DFT results

According to r2SCAN+D3, OsOBr in Pmmn has a cell volume (6 atoms) of 107.5 Å³.

At the PBE level, alpha′-Ag3In shows a cell volume of 75.98 Å³ and a number of atoms in the cell of 4.

At the PET-OMAD-S (machine-learned potential) level, NbV2Ge2Si4 in Fmm2, orthorhombic shows a cell volume (36 atoms) of 495.4 Å³.

At the r2SCAN+SOC level, yttrium tantalum nitride (YTaN2) in R-3m, rhombohedral shows a cell volume (hexagonal axes, Z = 3) of 145.8 Å³.

According to r2SCAN, lanthanum manganese vanadium oxide (LaMn6VO12) in R-3, rhombohedral has a unit cell volume (hexagonal axes) of 625.2 Å³, a number of atoms in the cell of 60 and a volume per atom of 10.42 Å³.

At the PBEsol level, TiSi3O8 in Cmmm shows a unit cell volume (24 atoms) of 203.2 Å³.

According to PET-OMat-S (machine-learned potential), ordered In0.75Ga0.25P in P-43m, cubic has a volume of the unit cell of 199.7 Å³ and a number of atoms in the cell of 8.

At the LDA level, hafnium zirconium chloride (Hf3ZrCl8) in Cm, monoclinic shows a volume of the unit cell of 474.1 Å³ and a number of formula units Z of 2.

According to LDA, orthorhombic magnesium metasilicate perovskite has a cell volume V (Z = 4) of 159.9 Å³ and a volume per atom of 7.997 Å³.

According to r2SCAN, Mn2Co2Al3 intermetallic in I4/mmm, tetragonal has a unit cell volume (14 atoms) of 172.1 Å³.

According to r2SCAN, SrCu6Si2 in P4/mmm has a unit cell volume (9 atoms) of 132.4 Å³ and a volume per atom of 14.71 Å³.

At the PBEsol level, CaTaNi6 intermetallic in P4/mmm, tetragonal shows a unit cell volume (Z = 1) of 100.9 Å³ and a volume per atom of 12.61 Å³.

According to r2SCAN, platinum thorium telluride (PtTh4Te4) in P4/mcc, tetragonal has a unit cell volume of 598.7 Å³, a number of atoms in the cell of 18 and a volume per atom of 33.26 Å³.

At the HSE06 level, GaAlIn2SbAs3 in Pmm2, orthorhombic shows a cell volume V (8 atoms) of 216.3 Å³.

At the r2SCANh level, barium magnesium germanide (Ba2MgGe2) in P4/mbm, tetragonal shows a unit-cell volume of 312.0 Å³, a number of atoms in the cell of 10 and a volume per atom of 31.20 Å³.

At the MACE-MPA-0 (machine-learned potential) level, strontium titanium tin oxide (Sr2TiSnO6) in I4/m, tetragonal shows a cell volume (20 atoms) of 258.4 Å³.

At the LDA level, indium monotelluride in C2/m, monoclinic shows a cell volume V of 240.8 Å³, a number of formula units Z of 4 and a volume per atom of 30.09 Å³.

At the r2SCAN+U level, Ni2MnTi3(AsO4)6 in R3, rhombohedral shows a unit cell volume (hexagonal axes) of 1436 Å³ and a number of formula units Z of 3.

At the MACE-MPA-0 (machine-learned potential) level, CoNi3 intermetallic in C2/m, monoclinic shows a unit-cell volume (8 atoms) of 87.56 Å³ and a volume per atom of 10.95 Å³.

According to PBEsol, SrZn3Ga in I4mm has a unit cell volume (10 atoms) of 195.4 Å³.

At the r2SCAN+rVV10 level, Hg3ZrS2Cl6 in P21/c shows a cell volume (Z = 2) of 621.6 Å³.

At the PBE+D3(BJ) level, WMoS2Se2 in P3m1 shows a volume of the conventional unit cell of 222.3 Å³ and a number of formula units Z of 2.

According to PW91, rock-salt lead selenide in Fm-3m, cubic has a unit-cell volume of 239.1 Å³, a number of formula units Z of 4 and a volume per atom of 29.89 Å³.

At the r2SCAN+U+rVV10 level, manganese molybdenum chloride (MnMoCl5) in C222_1, orthorhombic shows a cell volume V of 695.8 Å³, a number of atoms in the cell of 28 and a volume per atom of 24.85 Å³.